DFT results

Within PBEsol, cubic antiperovskite La3AlN is found to have a Drude plasma energy (mean over directions) of 3.783 eV, a resistivity times mean free path, ρλ (mean over directions) of 17.80 10⁻¹⁶ Ω m², a Poisson's ratio (Hill average) of 0.239, a longitudinal speed of sound in a polycrystal of 4.691 km/s, a transverse speed of sound in a polycrystal of 2.746 km/s and an elastic Debye temperature of 308.3 K.
hcp lanthanum was studied in PBEsol, where its Drude plasma energy (mean over directions) equals 5.313 eV, its Drude plasma energy (in the basal plane) equals 5.147 eV, its Drude plasma energy (along c) equals 5.631 eV, its resistivity times mean free path, ρλ (mean over directions) equals 8.257 10⁻¹⁶ Ω m², its resistivity times mean free path, ρλ (in the basal plane) equals 8.817 10⁻¹⁶ Ω m² and its resistivity times mean free path, ρλ (along c) equals 7.325 10⁻¹⁶ Ω m².
Within r2SCAN, epsilon-tantalum nitride (#189) is found to have a Drude plasma energy (mean over directions) of 3.233 eV, a Drude plasma energy (in the basal plane) of 3.233 eV, a Drude plasma energy (along c) of 3.234 eV, a resistivity times mean free path, ρλ (mean over directions) of 36.29 10⁻¹⁶ Ω m², a resistivity times mean free path, ρλ (in the basal plane) of 35.13 10⁻¹⁶ Ω m² and a resistivity times mean free path, ρλ (along c) of 38.85 10⁻¹⁶ Ω m².
rhombohedral Sb (R-3m) was studied in PBEsol (remark: doubtful), where its Drude plasma energy (mean over directions) equals 2.457 eV, its Drude plasma energy (in the basal plane) equals 2.656 eV, its resistivity times mean free path, ρλ (mean over directions) equals 73.12 10⁻¹⁶ Ω m² and its resistivity times mean free path, ρλ (in the basal plane) equals 65.58 10⁻¹⁶ Ω m².
Within PBEsol, SrMg2Si2 (P-3m1) is found to have a Drude plasma energy (mean over directions) of 4.204 eV, a Drude plasma energy (in the basal plane) of 4.347 eV, a Drude plasma energy (along c) of 3.904 eV, a resistivity times mean free path, ρλ (mean over directions) of 12.59 10⁻¹⁶ Ω m², a resistivity times mean free path, ρλ (in the basal plane) of 11.65 10⁻¹⁶ Ω m² and a resistivity times mean free path, ρλ (along c) of 15.01 10⁻¹⁶ Ω m².
Within PBEsol, CsCl-type RhMg (#221) is found to have a Drude plasma energy (mean over directions) of 7.014 eV and a resistivity times mean free path, ρλ (mean over directions) of 7.690 10⁻¹⁶ Ω m².
LuAuGe (#186) (at a pressure of 4 GPa) was studied in PBEsol, where its Drude plasma energy (mean over directions) equals 1.854 eV, its Drude plasma energy (in the basal plane) equals 2.030 eV, its Drude plasma energy (along c) equals 1.438 eV, its resistivity times mean free path, ρλ (mean over directions) equals 70.10 10⁻¹⁶ Ω m², its resistivity times mean free path, ρλ (in the basal plane) equals 60.88 10⁻¹⁶ Ω m² and its resistivity times mean free path, ρλ (along c) equals 100.5 10⁻¹⁶ Ω m².
Within r2SCAN, V2C (divanadium carbide) (#164) (remark: doubtful) is found to have a Drude plasma energy (mean over directions) of 2.704 eV, a Drude plasma energy (in the basal plane) of 2.673 eV, a Drude plasma energy (along c) of 2.764 eV, a resistivity times mean free path, ρλ (mean over directions) of 21.96 10⁻¹⁶ Ω m² and a resistivity times mean free path, ρλ (along c) of 20.97 10⁻¹⁶ Ω m².